Calculated properties

Calculations on Sn₄ZnAu₃Ca₂ (P4̄m2, No. 115) with r2SCAN meta-GGA yield a formation energy relative to the convex hull of 55 meV atom⁻¹, a cohesion energy of 3.37 eV per atom, an electronic DOS g(E_F) of 0.28 per eV per atom, a γ_bare of 6.6 mJ/(mol K²), a ρ_calc of 8.50 g cm⁻³ and a ΔE_f with SOC of -0.484 eV per atom.